First-principles data

hexagonal PbCuY (P6$_{3}$mc, No. 186) by r2SCAN meta-GGA => shear modulus 51.0 GPa, Young's modulus 125 GPa, Poisson ratio 0.23, density 8.89 g/cm³, hydrostatic bulk modulus 76.0 GPa, universal anisotropy index 0.15
La2RuSi3 (Fmmm) by r2SCAN meta-GGA => shear modulus 42.2 GPa, Young's modulus 110 GPa, Poisson ratio 0.31, density 5.88 g/cm³, hydrostatic bulk modulus 92.2 GPa, universal anisotropy index 1.2
tetragonal AlCuZr$_{2}$ (P4/mmm, No. 123) by r2SCAN meta-GGA => shear modulus 50.0 GPa, Young's modulus 131 GPa, Poisson ratio 0.31, density 6.28 g/cm³, hydrostatic bulk modulus 115 GPa, universal anisotropy index 0.70
rhombohedral La$_{8}$CSe$_{4}$S$_{3}$ (R-3m, No. 166) by r²SCAN+rVV10 => shear modulus 44.1 GPa, Young's modulus 112 GPa, Poisson ratio 0.27, density 6.07 g/cm³, hydrostatic bulk modulus 80.5 GPa, universal anisotropy index 1.5